compound  space group  case  functional  remark  result
AgAuSn6 intermetallic  R-3, no. 148  -  DFT-r2SCAN  -  lightness in the CIE L*a*b* color space 92; redness (a*) 1; yellowness (b*) 0.00; C* value in CIELAB color space 1
Ga2Al2N3Sb  Cm  -  DFT-PBEsol  -  formation energy from the elements -0.35 eV per atom
K4CdCl6  R-3c  neutral Cd interstitial, 44-atom cell  DFT-HSE06  -  calculated energy gap between occupied and unoccupied states 2.892 eV
Cd2SiO4  Pnma  -  DFT-HSE06  -  HSE06 Fermi surface complexity factor for electrons 1; minimum eigenvalue of the electron effective mass tensor at the HSE06 level 0.35 m_0; largest principal electron effective mass (HSE06) 0.41 m_0; HSE06 minimum direct CB1–CB2 splitting near the CBM 1.5 eV; assured Fermi surface complexity factor for electrons from HSE06 1; assured conduction-band density of states effective mass at the HSE06 level 0.38 m_0
ZnHg3STe3  R3m, no. 160  -  DFT-r2SCAN  doubtful: the gap is so narrow that the bands may be inverted  average electron effective mass 0.04 m_0
β-cadmium oxalate  -  -  DFT-r2SCAN  -  magnetic moment 0.00 μB/atom
cadmium zinc telluride (CdZnTe2)  P-4m2, no. 115  Te antisite on the Cd site (Te_Cd)  r²SCAN+rVV10 with HSE06 band edges  -  zero-phonon line for hole capture in charge state -1 1.36 eV; dFC (hole capture, initial charge state -1) 0.69 eV; mean phonon energy ħω for hole capture at q = -1 8 meV; S (Huang–Rhys, lower bound) for h⁺ capture at q = -1 89.5; crossing-point barrier for nonradiative multiphonon hole capture by the center in charge state -1 0.16 eV; PL peak position for radiative hole capture by the -1 charge state 0.67 eV
CaAl2/BeTe(001) stack  -  -  DFT-r2SCAN  -  interfacial energy σ -0.40 J m-2
CrB-type manganese monoboride  -  -  DFT-r2SCAN  -  Drude plasma frequency 3.62 eV; root mean square (RMS) electron velocity on the Fermi surface 3.67 ×10⁵ m/s; λ × ρ0 15.1 ×10⁻¹⁶ Ω m²; ħω_p,min 3.13 eV; max. plasma freq. 3.88 eV; electrical resistivity times electron mean free path (ρ·λ) for transport along the best axis 12.1 ×10⁻¹⁶ Ω m²
alpha-iron(II) sulfate (001)  -  terminated by a half-occupied layer of Fe over O  r²SCAN+U  -  μ_loc (topmost Fe atoms) 3.32 μ_B
BaCaCuF7  P21/c  -  DFT-r2SCAN  -  magnitude of the Ca quadrupole coupling constant 3.19 MHz; highest zero-field quadrupole resonance frequency of the Ca nuclei 0.681 MHz; Vzz(Cu) -2.90 ×10²¹ V/m²; copper electric field gradient (EFG) asymmetry parameter 0.05; magnitude of the Cu quadrupole coupling constant 15.4 MHz; highest zero-field quadrupole resonance frequency of the Cu nuclei 7.71 MHz
Y2In2AlSn3 intermetallic  Pmmm, no. 47  -  DFT-r2SCAN  -  calculated energy gap 0.00 eV